Calculated properties

PET-OMat-S (machine-learned potential) predicts that monoclinic CoNi$_{3}$Al$_{2}$ intermetallic in No. 8 has a unit-cell volume of 140.0 Å³ and a number of atoms in the cell of 12.
MACE-MPA-0 (machine-learned potential) gives tetragonal Ru$_{2}$PtNi intermetallic in No. 99 a unit-cell volume of 54.81 Å³ and a number of formula units Z of 1.